Calculated properties

Formula	Space group	System	observed	Theory	Remark	Result
Mo4Cr2Ta3	No. 164	-	-	optPBE-vdW	-	computed VBM–CBM gap 0.0 eV
RbLiRuCl6	P312	99Ru Mössbauer spectrum	-	r2SCAN+rVV10	-	Ru isomer shift relative to Ru metal -0.39 mm/s; e²qQ for Ru -1.66 mm/s; Vzz at the Ru nucleus -21.4 ×10²¹ V/m²; electric field gradient asymmetry η at the ruthenium nucleus 0.00
Pbca HfO2(011) on I41/amd Mo2N(101), which rearranged	-	-	-	r2SCAN+rVV10	this method missed its lab check	normal component of the film's electronic dielectric tensor 4.80
Na2GeTeO6	No. 163	-	-	r2SCAN	-	largest eigenvalue of κ_lat (r2SCAN, phonon BTE, T = 300 K) 10.62 W/(m K)
Nd5Sb3	No. 193	-	-	r2SCAN	-	a-axis plasma energy 2.1 eV; ωp (E ∥ c) 3.8 eV
SnGaIn2Ca	No. 63	-	-	r2SCAN	-	Vzz at the Sn nucleus 13.8 ×10²¹ V/m²; electric field gradient asymmetry η at the tin nucleus 0.71
Sc4Te3Se	No. 65	-	-	r2SCAN	metallic, and in good metals electrons carry most of the heat	bulk-to-shear modulus ratio 2.14; P-wave velocity VP 4.58 km s⁻¹; transverse sound velocity 2.45 km s⁻¹; Debye velocity 2.74 km s⁻¹; Debye temp. 282 K; κ_min 0.63 W/(m K)
ScCa4Se5	No. 139	-	-	r2SCAN+rVV10	-	atomic volume 24 Å³/atom
HfMnMgSe4	No. 74	neutral vacant Mn site (Va_{Mn}), supercell size: 28 atoms	-	r2SCAN	-	spin polarisation in the vicinity of the Fermi level 31.28 %; total spin moment ms of the cell 5.003 Bohr magnetons; maximum site-projected spin moment 4.315 Bohr magnetons
Y11La5O24	No. 1	-	-	r2SCAN	without LO-TO splitting	ω_max(Γ) 571 cm^-1
AuTbGe	No. 186	(10-10)-oriented surface, outermost layer AuGe, subsurface 2 Tb	-	r2SCAN	-	directionally averaged tensile surface stress 1.5 N/m
TiSi3C4	No. 38	+0.75% uniaxial deformation along [010]	-	GFN1-xTB (tight binding)	-	computed smallest direct gap 1.058 eV
YPd2Ga2	I4/mmm	-	-	r2SCAN	-	Y 4d projected DOS at the Fermi level (states/eV per Y atom) 0.80; Pd 4d projected DOS at the Fermi level (states/eV per Pd atom) 0.27; Ga 4s projected DOS at the Fermi level (states/eV per Ga atom) 0.062; Ga 4p projected DOS at the Fermi level (states/eV per Ga atom) 0.54
Hf2As3S	No. 99	-	-	rev-vdW-DF2	-	N(E) within ~0.2 eV of EF 0.188 states/eV per atom
Pt2Pd2Rh	No. 166	-	-	r2SCAN	-	density of states at the Fermi level with spin-orbit coupling 1.35 per eV per atom
Sn5Pt3Ca2	No. 62	-	-	r2SCAN	-	g(EF) 0.26 per eV per atom
CoY5Te4	No. 87	-	-	r2SCAN+rVV10 shifted to the HSE06 gap	-	n∞ 3.94; ion-clamped dielectric constant 15.6; optical constant n at 589 nm 3.44; optical birefringence (λ → ∞) 0.379; birefringence at 589 nm 0.243; E_onset (direct absorption, α = 1/μm) 0.59 eV
Zr3S2Se4	P-3m1	-	-	rVV10	-	min. optical phonon freq. at Γ (imag. as negative) 21.52 cm^-1
Cd4B6O13	No. 217	-	-	r2SCAN	-	modulus of elasticity in shear 70 GPa; tensile modulus 187 GPa
Mg2Au4ZnGe	R-3m	-	-	r2SCAN	-	⟨q_Bader⟩(Mg) 1.65 e; ⟨q_Bader⟩(Au) -1.00 e; ⟨q_Bader⟩(Zn) 0.54 e; ⟨q_Bader⟩(Ge) 0.16 e
Ag4SeF3	No. 139	-	-	r2SCAN	-	electron occupation of the 4d subshell per silver atom 9.8; centroid of the occupied Ag 4d PDOS (EF = 0) -2.64 eV; electron occupation of the 4p subshell per selenium atom 4.7; centroid of the occupied Se 4p PDOS (EF = 0) -3.08 eV; electron occupation of the 2p subshell per fluorine atom 5.7; centroid of the occupied F 2p PDOS (EF = 0) -4.16 eV
FeHfF6	P-1	-	-	r2SCAN+U	-	convex hull distance ΔE_hull 15 meV atom⁻¹; calculated density 4.75 g cm⁻³; ΔEf with SOC -3.493 eV per atom
GaMnGe	No. 129	-	ordered moment = 1.66 μB (Cu2Sb type, for Mn, M(I) site)	r2SCAN+rVV10	-	N(E) within ~0.4 eV of EF 0.456 states/eV per atom; spin polarisation in the vicinity of the Fermi level -21.07 %; maximum site-projected spin moment 3.365 Bohr magnetons
NbTaZnO6	No. 163	-	-	r2SCAN	-	atomic volume 12 Å³/atom